When Pd3S4 (space group Fd-3m) is calculated with r²SCAN, the cell volume is 1012 Å³ and the number of atoms in the cell is 56.
We ran GGA-PBE on Ca2CoGa3 (space group Fmmm) and found that its conventional cell volume is 1003 Å³ and its number of formula units Z is 8.
When θ-Al2Cu (space group I4/mcm, #140) is calculated with PET-OMAD-S (machine-learned potential), the unit cell volume is 173.5 Å³ and the number of atoms in the cell is 12.
When NaBiSn2O6 (space group P4/mmm, #123) is calculated with GGA-PBEsol, the cell volume V is 131.4 Å³ and the number of formula units Z is 1.
When Ca2NiIn (space group P4/mmm, #123) is calculated with r²SCAN, the cell volume V (Z = 1) is 95.11 Å³.
When Rb4CuPu3O12 (space group P1, #1) is calculated with r2SCAN+U, the volume of the conventional unit cell is 328.0 Å³, the number of formula units Z is 1 and the volume per atom is 16.40 Å³.
We ran LDA+U on AgZnCdGaTe4 (space group Pm) and found that its cell volume V is 236.3 Å³ and its number of atoms in the cell is 8.
We ran r²SCAN on Cd4S3Te (space group Pm, #6) and found that its unit cell volume is 221.0 Å³, its number of formula units Z is 1 and its volume per atom is 27.62 Å³.